Calculated properties

formula, space group, functional, plasma energy [eV], square root of the mean-square Fermi velocity [×10⁵ m/s], ρ·λ [×10⁻¹⁶ Ω m²], smallest principal plasma frequency [eV], largest principal plasma frequency [eV], resistivity–mean free path product along the best axis [×10⁻¹⁶ Ω m²]
orthorhombic Pt5Pd5Ca2, "Pmmm, no. 47", DFT-r2SCAN, 4.54, 4.72, 12.2, 3.88, 5.01, 8.82